formula  symmetry  method  result
AlB2-type HoB2  -  PBE+D3  unit cell volume 34.83 Å³; number of formula units Z 1; volume per atom 11.61 Å³
In7AlSb8  Amm2  r2SCAN0  unit cell volume 1076 Å³; number of formula units Z 2; volume per atom 33.63 Å³
FeWN2  P-6m2  DFT-PBEsol  unit cell volume 74.39 Å³; number of formula units Z 2
Pd4ZnAl3  Im-3m  DFT-PBEsol  unit cell volume 223.7 Å³; number of atoms in the cell 16; volume per atom 13.98 Å³
trigonal BaSi2  -  r2SCAN+SOC  unit cell volume 76.67 Å³; number of formula units Z 1
CuOsO3  C2/m  DFT-r2SCAN  unit cell volume (20 atoms) 279.6 Å³; volume per atom 13.98 Å³
AgAu6In2  C2/m  DFT-PBEsol  unit cell volume 321.5 Å³; number of atoms in the cell 18; volume per atom 17.86 Å³
Bi3O4I  P4/mmm  r2SCAN+rVV10  unit cell volume 151.4 Å³; number of atoms in the cell 8; volume per atom 18.93 Å³
PbSnMgSe3  I4mm  DFT-PBEsol  unit cell volume 306.6 Å³; number of formula units Z 2
MgZnO2  I41/amd  DFT-r2SCAN  unit cell volume 152.2 Å³; number of formula units Z 4
Ti3Cu2  P4/nmm  DFT-r2SCAN  unit cell volume (Z = 2) 147.9 Å³
WRhCoCu  F-43m  DFT-PBEsol  unit cell volume (Z = 4) 204.0 Å³; volume per atom 12.75 Å³
Ca2RhF8  C2/m  DFT-HSE06  unit cell volume 300.3 Å³; number of atoms in the cell 22
Mg5ZnO6  P-4m2  PBEsol+D3(BJ)  unit cell volume 174.4 Å³; number of formula units Z 1
Ga3Al2P5  R3m  PET-MAD-S 1.6 (machine-learned potential)  unit cell volume (hexagonal axes) 610.5 Å³; number of formula units Z 3; volume per atom 20.35 Å³
Ti3Ga  Pm-3n  MACE-MPA-0 (machine-learned potential)  unit cell volume 128.9 Å³; number of formula units Z 2
Na2MgSnSe4  C2  r2SCAN+rVV10  unit cell volume (Z = 2) 414.6 Å³
SmTiFe5Co6  Imm2  DFT-PBE  unit cell volume (Z = 2) 334.4 Å³; volume per atom 12.86 Å³
InGa3Sb3As  R3m  DFT-r2SCAN  unit cell volume (hexagonal axes) 690.4 Å³; number of atoms in the cell 24
Ru2MnGe  Fm-3m  PBE+D3  unit cell volume (16 atoms) 210.2 Å³
Ce6PtZrO15  Fmmm  DFT-r2SCAN  unit cell volume 2409 Å³; number of formula units Z 8
FeNi2O4  Fd-3m  PET-OMat-S (machine-learned potential)  unit cell volume (Z = 8) 585.2 Å³
Hf3O4H4  P2/c  DFT-r2SCAN  unit cell volume (44 atoms) 388.5 Å³; volume per atom 8.830 Å³
Ti3ZnC2  P63/mmc  DFT-HSE06  unit cell volume 150.1 Å³; number of atoms in the cell 12
Ag3SnCl2F6  C2/m  DFT-r2SCAN  unit cell volume 409.2 Å³; number of atoms in the cell 24
CsGaCl3  P-1  r2SCAN+rVV10  unit cell volume (Z = 2) 311.4 Å³
CdTe  P42/mnm  WC  unit cell volume 292.1 Å³; number of atoms in the cell 8
PtCuCo  F-43m  DFT-PBEsol  unit cell volume (12 atoms) 171.3 Å³; volume per atom 14.28 Å³
HfSnO4  I41/a  PET-OMAD-S (machine-learned potential)  unit cell volume (Z = 4) 269.2 Å³
WTiNb2O8  Pm  DFT-PBEsol  unit cell volume (12 atoms) 134.3 Å³; volume per atom 11.19 Å³
Mn3FePd2Ni6  Pmm2  DFT-PBEsol  unit cell volume (Z = 1) 141.1 Å³
Re3Cu3As4  R-3  DFT-r2SCAN  unit cell volume (hexagonal axes, 60 atoms) 953.4 Å³; volume per atom 15.89 Å³